Calculated properties

Formula  Symmetry  Case  Method  Remark  Result  experiment
HfMnRu2  P4/mmm  on the lattice of NbMnRu2  r²SCAN  -  frequency of the lowest Γ-point optical mode (negative values denote imaginary frequencies) 131.9 cm-1  -
triclinic C₁₈H₃₆La₂O₁₈S₆  No. 2  -  r2SCAN+rVV10  -  density of states effective mass for electrons 11 mₑ; effective density of states for electrons at room temperature 9.7e+20 cm⁻³; energy distance from the lowest conduction band to the next 0.00 eV; effective mass (holes) 10 mₑ; hole DOS effective mass 7.2 mₑ; valence band effective density of states Nv at room temperature 4.8e+20 cm⁻³  -
tetragonal CsAgMnSe₂  No. 119  -  HSE06  -  calculated band gap Eg 2.49 eV  -
tetragonal V₅W₂Cr  No. 139  -  r²SCAN  -  ρ 10.2 g/cm^3  -
A15 vanadium-gallium  -  -  PBEsol  -  cell volume per atom 13.2 Å^3/atom  -
rhombohedral Ga₃AlP₂Sb₂  No. 160  -  r²SCAN  -  formation enthalpy -0.31 eV atom⁻¹  -
tetragonal Sc₈GaC₄  No. 87  -  r²SCAN  -  resistivity × MFP, worst axis 55.4 ×10⁻¹⁶ Ω m²; current spin polarization 4 %  -
monoclinic Pb₅TeO₈  No. 14  -  r²SCAN  -  5p-projected electron count per Te site in the occupied bands 1.3; centre of gravity of the occupied Te 5p states with respect to the top of the valence band -5.32 eV; 2p-projected electron count per O site in the occupied bands 5.0; centre of gravity of the occupied O 2p states with respect to the top of the valence band -2.51 eV  -
tetragonal SrFe₂P₄  No. 139  -  r²SCAN  -  formation enthalpy -0.58 eV atom⁻¹  -
FeB  Cmcm  -  HSE06  -  magnetic moment per atom 1.32 μ_B/atom  FeB (Pnma): saturation moment per atom 0.56 μB (extrapolated to 0 K)
Ba(NH3)(BH4)2  Pnma  -  r²SCAN  -  energy above hull (E_hull) 0.0 meV per atom; E_coh 3.44 eV atom⁻¹; ρ 2.09 g/cm^3  -
hexagonal DyPtAs  No. 194  -  r²SCAN  -  second-order elastic constant C11 235 GPa; second-order elastic constant C12 148 GPa; second-order elastic constant C13 68.2 GPa; second-order elastic constant C33 151 GPa; second-order elastic constant C44 50.0 GPa  -
tetragonal Ca₂IrCu₃Ge₄  No. 115  -  r²SCAN  -  modulus of elasticity in shear 32.7 GPa; E-modulus 88.3 GPa; Poisson ratio (ν) 0.35; ρ 7.19 g/cm^3; B 97.4 GPa  -
germanium-III  -  at T = 600 K  r²SCAN  -  a-axis lattice thermal conductivity of a single 100 nm grain 4.0 W m-1 K-1; lattice thermal conductivity along the b axis within a single 100 nm grain 4.0 W m-1 K-1; c-axis lattice thermal conductivity of a single 100 nm grain 2.6 W m-1 K-1  -
Ag3Au4In  I4/mmm  -  r²SCAN  -  Vzz(In) -0.80 ×10²¹ V/m²; EFG asymmetry parameter η at the In site 0.00; magnitude of the In quadrupole coupling constant 14.9 MHz; highest NQR transition frequency for In 2.49 MHz  -
La3LuBeS7  P63  -  r²SCAN  -  formation enthalpy -2.18 eV atom⁻¹  -
tetragonal Mg₂Zn₂TeS₃  No. 115  Cu-for-Mg substitution  the study of a defect (r2SCAN, against HSE06's band edges, with one trapped carrier's self-interaction removed)  -  defect formation energy for a midgap Fermi level, minimized over the allowed atomic chemical potentials 0.43 eV  -
tetragonal BaZnSe₂  No. 84  -  r2SCAN+rVV10  -  incompressibility 27 GPa  -
rhombohedral SrGa₂Br₆  No. 146  -  r2SCAN+rVV10 shifted to the HSE06 gap  -  ordinary-ray index of refraction at a wavelength of 589 nm 1.93; refractive index along the c axis at 589 nm 1.92  -
tetragonal ScCrIr₄Ga₂  No. 123  -  r²SCAN  -  Vzz(Sc) -0.82 ×10²¹ V/m²; EFG asymmetry parameter η at the Sc site 0.00; magnitude of the Sc quadrupole coupling constant 4.37 MHz; highest NQR transition frequency for Sc 0.937 MHz; EFG asymmetry parameter η at the Cr site 0.00  -
CsZnRuF6  Imma  -  r²SCAN  -  formation enthalpy -2.43 eV atom⁻¹  -
orthorhombic Ba₂CdZrO₅  No. 46  -  r²SCAN  -  incompressibility 104 GPa  -
tetragonal TaRh₉Sn₂  No. 123  -  r²SCAN  -  small-sphere absorption in water over the 400–700 nm range 9.7 μm²/μm³; small-sphere absorption in water over the 700–1350 nm range 3.5 μm²/μm³  -
orthorhombic Pd₃Pb₂As  No. 36  -  r²SCAN  -  incompressibility 98 GPa  -
trigonal SrZn₂As₂  No. 164  Tb-for-Sr substitution  r2SCAN with HSE06 band edges  4f levels left out  (+/0) donor level above the valence band 1.14 eV; (+/0) donor level below the conduction band 0.01 eV  -
monoclinic BiSbTe₃  No. 10  Ti-for-Bi substitution, at the chemical potential limit most favorable to the defect  r2SCAN+rVV10 with HSE06 band edges  -  ΔEf(q = +1) with the Fermi energy at the VBM 0.36 eV; ΔEf(q = 0) with the Fermi energy at the VBM 0.66 eV; ΔEf(q = -1) with the Fermi energy at the VBM 1.31 eV  -
monoclinic lanthanum pentaborate  No. 14  -  r²SCAN  -  modulus of elasticity in shear 56.0 GPa; E-modulus 141 GPa; Poisson ratio (ν) 0.26; ρ 3.75 g/cm^3; B 94.1 GPa; elastic anisotropy (universal index) 0.61  -
tetragonal TiRh₂Ir  No. 123  -  r²SCAN  -  Vzz(Ti) 0.74 ×10²¹ V/m²; EFG asymmetry parameter η at the Ti site 0.00; magnitude of the Ti quadrupole coupling constant 4.39 MHz; highest NQR transition frequency for Ti 0.941 MHz; Vzz(Rh) -2.89 ×10²¹ V/m²; EFG asymmetry parameter η at the Rh site 0.25  -
orthorhombic AuRhSnSe₃  No. 63  -  r²SCAN  -  plasma frequency 1.90 eV; vF,rms 2.87 ×10⁵ m/s; resistivity–mean free path product (ρλ) 44.4 ×10⁻¹⁶ Ω m²; lowest free-carrier plasma energy 1.39 eV; Drude plasma energy (maximum over directions) 2.37 eV; best-axis ρλ 34.2 ×10⁻¹⁶ Ω m²  -
tetragonal YPd₉Al₂  No. 123  -  r²SCAN  -  real part of the dielectric constant at a wavelength of 633 nm 0.15; ε″(633 nm) 23  -
rhombohedral Cs₂Pa₃OsO₁₂  No. 166  -  r²SCAN  -  partial DOS of Pa 6d states at EF per eV and Pa atom 0.028; partial DOS of Pa 5f states at EF per eV and Pa atom 0.069; partial DOS of Os 5d states at EF per eV and Os atom 1.05; partial DOS of O 2p states at EF per eV and O atom 0.088  -
orthorhombic Tl₂AgVSe₄  No. 70  -  r2SCAN+rVV10  -  formation enthalpy -0.56 eV atom⁻¹  -